tetragonal Ba4Sr2ZrO8 (space group I4/mmm) by rigid-ion Morse (force field) -> speed of sound (shear waves, polycrystal) 2.494 km/s, Debye characteristic temperature from elastic data 304.2 K
hexagonal Li2S (space group P63/mmc) by PBEsol -> speed of sound (shear waves, polycrystal) 3.873 km/s, Debye characteristic temperature from elastic data 515.4 K
cubic ordered Mg2Sn0.25Ge0.75 (space group Pm-3m) by PET-OMAD-S (machine-learned potential) -> speed of sound (shear waves, polycrystal) 3.107 km/s, Debye characteristic temperature from elastic data 363.1 K
orthorhombic Sc3GaO (space group Cmcm) by PBEsol -> speed of sound (shear waves, polycrystal) 4.066 km/s, Debye characteristic temperature from elastic data 529.2 K
monoclinic Si6CSn2Ge3 (space group C2) by PET-OMAD-S (machine-learned potential) -> speed of sound (shear waves, polycrystal) 3.285 km/s, Debye characteristic temperature from elastic data 397.9 K
Nb3CoAl3Ga2 (space group P-62m) by PBEsol -> speed of sound (shear waves, polycrystal) 3.272 km/s, Debye characteristic temperature from elastic data 440.2 K
orthorhombic VAu (space group Pmma) by HSE06 -> speed of sound (shear waves, polycrystal) 2.028 km/s, Debye characteristic temperature from elastic data 275.4 K
Sr2Ca3Bi2O2 (space group P-4m2) by MACE-MPA-0 (machine-learned potential) -> speed of sound (shear waves, polycrystal) 2.241 km/s, Debye characteristic temperature from elastic data 247.1 K
Sc2CrN3 (space group I4/mmm) by PBEsol (remark: not the ground state) -> speed of sound (shear waves, polycrystal) 5.797 km/s, Debye characteristic temperature from elastic data 876.5 K
monoclinic Na2YAsO4 (space group P2/m) by HSE06 -> speed of sound (shear waves, polycrystal) 3.624 km/s, Debye characteristic temperature from elastic data 510.4 K
monoclinic CuAu7Ag2 (space group C2) by PET-OMat-S (machine-learned potential) -> speed of sound (shear waves, polycrystal) 1.042 km/s, Debye characteristic temperature from elastic data 136.3 K
monoclinic Sr2La2Ag2Se3S3 (space group Cm) by PET-OMAD-S (machine-learned potential) -> speed of sound (shear waves, polycrystal) 1.767 km/s, Debye characteristic temperature from elastic data 199.5 K